{"formula": "MoCrAl2B2", "sg": "Amm2", "xc": "PBEsol", "density [g/cm³]": 5.72, "states at Fermi level [per eV per atom]": 0.29}
{"formula": "TiNbCrMnNi", "sg": "P4/mmm", "xc": "r²SCAN", "density [g/cm³]": 7.47, "energy above competing phases [meV/atom]": 115, "cohesive energy [eV/atom]": 4.56, "states at Fermi level [per eV per atom]": 0.44}